Simulation summary

| formula | symmetry | case | functional | remark | peak τ-scaled power factor σS²/τ at 300 K [×10¹⁰ W/(m K² s)] | peak τ-scaled power factor σS²/τ at 600 K [×10¹⁰ W/(m K² s)] | peak τ-scaled power factor σS²/τ at 900 K [×10¹⁰ W/(m K² s)] |
|---|---|---|---|---|---|---|---|
| SnNb3S6 | P63/mcm | holes | r2SCAN + spin-orbit coupling | The undoped crystal's own electrons and holes change the coefficient by 10 μV/K or more up to 10²¹ per cm³ at 300 K, up to 10²¹ at 600 K and up to 10²¹ at 900 K, and the second set's often at heavier doping and lower temperature too. Those values hang on the overlap, and on giving electrons and holes the same relaxation time. r2SCAN can close a real gap. HSE06 gives these bands no gap | 2.0 | 7.7 | 15 |